First-principles data

α-S [Fddd] by r²SCAN+rVV10 -> calculated least direct gap 2.39 eV
TlAgSeO4 [I-4] by r2SCAN -> calculated least direct gap 3.23 eV, calculated band gap with spin-orbit coupling 2.86 eV
ZrGeTe4 [Cmc2_1] by r2SCAN -> calculated least direct gap 0.71 eV
ZnCN2 [R-3m] by r²SCAN+rVV10 -> calculated least direct gap 3.75 eV